Calculated properties

hexagonal AuSn(10-11) deposited on orthorhombic LaAsTe(101) by r²SCAN+rVV10 with HSE06 band edges (remark: this method failed a lab check: a barrier's change between two metals on one substrate) => n-type SBH 0.11 eV
AsSe2 (space group C2) by hybrid DFT (HSE06) => calculated minimum vertical gap between the valence and conduction bands 1.87 eV, bandgap calculated with spin–orbit coupling (SOC) 1.72 eV
Sr3Zn2In2Ge4 (space group P-3m1) by DFT (r2SCAN) => plasma energy 0.98 eV, Fermi-surface rms average of v_F 4.07 ×10⁵ m/s, λ × ρ_0 248 ×10⁻¹⁶ Ω m², lowest Drude plasma frequency 0.51 eV, largest intraband plasma frequency 1.14 eV, ρλ product along the best axis 198 ×10⁻¹⁶ Ω m²
Na3PaNb2N6 (space group C2/m) by DFT (r2SCAN) => E above hull 49 meV/atom, cohesive energy 5.36 eV/atom, mass density 6.03 g/cm3, formation energy with SOC -1.105 eV/atom
Dy2Ba3O5Cl2 (space group I4/mmm) by DFT (r2SCAN) => hole eff. mass (ab plane) 0.90 m₀
SrCuNb2O6F (space group I-4m2) by HSE06 + SOC => ratio of electrical conductivity to relaxation time at 900 K without doping 0.0093 ×10¹⁸ per Ω m s
Lu0.25Bi0.75VO4 (space group I4_1/a), configurationally random alloy by hybrid DFT (HSE06) => bandgap calculated with spin–orbit coupling (SOC) 3.30 eV
In2S3 (space group R-3m) by HSE06+D3 => calculated E_g 1.3 eV; vs experimental value: In2S3 (β, I41/amd): band gap = 2.0 eV
AlMg4B10 (space group P6/mmm) by DFT (r2SCAN) => calculated E_g 0.0 eV
Cu4Ni2SiGeO10 (space group Cm), +1.5% uniaxial strain along [001] by DFT (r2SCAN) => cell volume per atom 12 Å³ per atom
MgInTi4C2 (space group P-6m2) by DFT-PBEsol => C33 216.7 GPa, C44 13.62 GPa, Poisson's ratio (Voigt–Reuss–Hill average) 0.327
ZrCo4Ge2 (space group P42/mnm) by DFT (r2SCAN) => local magnetic moment on Zr 0.03 μ_B, local magnetic moment on Co 1.68 μ_B
GeSeS (space group P2_1/c), N_Se center by r²SCAN+rVV10 with HSE06 band edges => ZPL position for electron capture by a center of charge 0 1.53 eV, lattice reorganization energy λ (e⁻ capture, initial q = 0) 0.46 eV, average phonon energy for electron capture in charge state 0 43 meV, HR factor S, lower limit (e⁻ capture, charge state 0) 10.7, classical electron capture barrier ΔE_b (initial charge 0) 0.62 eV, luminescence band maximum for radiative capture of an electron by the defect with charge 0 1.07 eV
GaInZnTeS3 (space group P1) by r²SCAN and r²SCAN+rVV10 => highest polar longitudinal optical phonon frequency 365 1/cm
scheelite SrWO4 (space group I41/a) by DFT (r2SCAN) => C11 125 GPa, C12 62.6 GPa, C13 45.3 GPa, C33 109 GPa, C44 34.9 GPa, C66 46.4 GPa
V3Hf2Si4 (space group P2_1/c) by DFT (r2SCAN) => C11 329 GPa, C12 126 GPa, C13 88.5 GPa, C22 333 GPa, C23 85.2 GPa, C33 385 GPa